| Crystal | Symmetry | Functional | Result |
|---|---|---|---|
| Au2AgSn | R3m | HSE | unit cell volume (hexagonal axes) 257.3 Å³; number of atoms in the cell 12; volume per atom 21.44 Å³ |
| CaRhBr6 | R-3 | GGA-PBEsol | volume of the conventional unit cell (hexagonal axes) 648.4 Å³; number of formula units Z 3 |
| SmNiB3C | I-42m | r²SCAN | cell volume (48 atoms) 475.7 Å³; volume per atom 9.910 Å³ |
| Hg3Zn2STe4 | Cm | Stillinger-Weber (force field) | unit-cell volume (20 atoms) 591.3 Å³ |